First-principles data

Calculations on TiNiZn [P-62m] with r²SCAN yield a real part ε_1 of the complex permittivity for 633 nm light of 0.69 and an optical dielectric constant (imaginary part, 633 nm) of 29.
With r²SCAN, we obtain for BaPtIn4 [Pmma] a real part ε_1 of the complex permittivity for 633 nm light of -6.0 and an optical dielectric constant (imaginary part, 633 nm) of 25.
With r²SCAN, we obtain for LaCo₂GeB [I4mm, tetragonal] a real part ε_1 of the complex permittivity for 633 nm light of 0.72 and an optical dielectric constant (imaginary part, 633 nm) of 17.
Calculations on Rh₂CrAl [Fm-3m, cubic] with r²SCAN yield a real part ε_1 of the complex permittivity for 633 nm light of -1.5 and an optical dielectric constant (imaginary part, 633 nm) of 30.
Calculations on Y₂Ni₃CuP₄ [P-4m2, tetragonal] with r²SCAN yield a real part ε_1 of the complex permittivity for 633 nm light of 5.8 and an optical dielectric constant (imaginary part, 633 nm) of 17.
With r²SCAN+rVV10, we obtain for Sn₆TeSe₃S₂ [C2/m, monoclinic] a real part ε_1 of the complex permittivity for 633 nm light of 16 and an optical dielectric constant (imaginary part, 633 nm) of 24.
Calculations on CaPt₃AuB [P6/mmm, hexagonal] with r²SCAN yield a real part ε_1 of the complex permittivity for 633 nm light of -5.3 and an optical dielectric constant (imaginary part, 633 nm) of 20.
With r²SCAN, we obtain for Sc₂ZrZn₈ [Immm, orthorhombic] a real part ε_1 of the complex permittivity for 633 nm light of 0.95 and an optical dielectric constant (imaginary part, 633 nm) of 22.
With r²SCAN+rVV10, we obtain for La₅GeS₅ [C2/m, monoclinic] a real part ε_1 of the complex permittivity for 633 nm light of 4.2 and an optical dielectric constant (imaginary part, 633 nm) of 3.8.
With r²SCAN, we obtain for Ir2TiSn [I4/mmm] a real part ε_1 of the complex permittivity for 633 nm light of 19 and an optical dielectric constant (imaginary part, 633 nm) of 21.
With r²SCAN, we obtain for Mo2Rh6Pt [Fmmm] a real part ε_1 of the complex permittivity for 633 nm light of -18 and an optical dielectric constant (imaginary part, 633 nm) of 47.
Calculations on Co₂GaGe [P4/mmm, tetragonal] with r²SCAN yield a real part ε_1 of the complex permittivity for 633 nm light of 6.0 and an optical dielectric constant (imaginary part, 633 nm) of 15.